Q: What does r²SCAN give for CrB-type tungsten monoboride (uniaxially strained by +1% along [001])?
A: The longest W–X distance (X = first-shell neighbor) is 2.477 Å and the average lateral strain is -0.280 %.

Task: estimate the r²SCAN result for WIrO4 (space group Cmmm) (+0.5% biaxial strain parallel to (100)).
Answer: longest W–X distance (X = first-shell neighbor) 2.020 Å and out-of-plane strain ε⊥ for the (100) orientation -0.255 %